DFT results

## β-AlIn0.25Ga0.75O3/β-Ga2O3 interface, pseudomorphic on β-AlIn0.25Ga0.75O3(−201)
a dielectric-dependent hybrid+SOC results
remark: this method failed a lab check: barrier for holes
VBM of β-AlIn0.25Ga0.75O3 relative to β-Ga2O3: -0.025 eV

## β-AlGaO3/β-(Al0.375Ga0.625)2O3 interface, pseudomorphic on β-(Al0.375Ga0.625)2O3(−201)
a dielectric-dependent hybrid+SOC results
remark: this method failed a lab check: barrier for holes
VBM of β-AlGaO3 relative to β-(Al0.375Ga0.625)2O3: -0.067 eV

## CaHfO3/YLuO3 on KTaO3(001)
a dielectric-dependent hybrid+SOC results
VBM of CaHfO3 relative to YLuO3: -0.990 eV
theoretical energy gap of CaHfO3: 6.695 eV
theoretical energy gap of YLuO3: 6.344 eV

## AlGaN (Al fraction 0.9375)/AlGaN (Al fraction 0.4375) interface, pseudomorphic on AlN(0001)
HSE06+SOC results
remark: this method failed a lab check: barrier for holes
VBM of Al0.9375Ga0.0625N relative to Al0.4375Ga0.5625N: -0.454 eV

## Ge/Si0.75Ge0.15625Sn0.09375 interface, pseudomorphic on Ge(001)
HSE06+SOC results
VBM of Ge relative to Si0.75Ge0.15625Sn0.09375: 0.348 eV
theoretical energy gap of Ge: 0.716 eV

## KTa0.25Nb0.75O3/PbHfO3 interface, pseudomorphic on PbHfO3(001)
a dielectric-dependent hybrid+SOC results
VBM of KTa0.25Nb0.75O3 relative to PbHfO3: -0.425 eV
theoretical energy gap of KTa0.25Nb0.75O3: 2.790 eV
theoretical energy gap of PbHfO3: 3.484 eV

## GaAsP (P fraction 0.75)/SiGe (Ge fraction 0.875) interface, pseudomorphic on GaAs0.25P0.75(110)
HSE06+SOC results
VBM of GaAs0.25P0.75 relative to Si0.125Ge0.875: -1.01 eV
theoretical energy gap of GaAs0.25P0.75: 2.09 eV
theoretical energy gap of Si0.125Ge0.875: 0.561 eV

## LaScO3/KNbO3 on K0.5Ag0.5Ta0.5Sb0.5O3(001)
a dielectric-dependent hybrid+SOC results
VBM of LaScO3 relative to KNbO3: 0.049 eV
theoretical energy gap of LaScO3: 6.211 eV
theoretical energy gap of KNbO3: 2.941 eV